1. CuSe$_4$S$_2$Br$_2$ (P-1): r2SCAN+rVV10 heat of formation -0.11 eV/atom
2. RhSrF$_5$ (P2$_1$/c): r2SCAN heat of formation -2.87 eV/atom